DFT results

GaAlO2 in R-3m | GGA-PBEsol | cell volume V (hexagonal axes): 123.9 Å³ | number of atoms in the cell: 12 | volume per atom: 10.33 Å³
LaTiSi in P4/nmm | r²SCAN | volume of the conventional unit cell (Z = 2): 140.3 Å³
CuFeS2 in P-42m | r²SCAN | unit cell volume (Z = 2): 152.2 Å³
MgScCu2 in P4/mmm | vdW-DF3-opt2 | conventional cell volume: 64.21 Å³ | number of formula units Z: 1
Tl7HgRu8O28 in R-3m | r²SCAN | cell volume V (hexagonal axes, Z = 3): 1602 Å³
InSbSe3 in R3m | r2SCAN+D3(BJ) | cell volume V (hexagonal axes): 393.8 Å³ | number of atoms in the cell: 15
WNCl2 in Cmcm | r2SCAN+U+rVV10 | cell volume V (Z = 4): 381.4 Å³
TaWFe2Co8 in P-4m2 | r²SCAN (remark: doubtful) | conventional cell volume: 285.1 Å³ | number of atoms in the cell: 24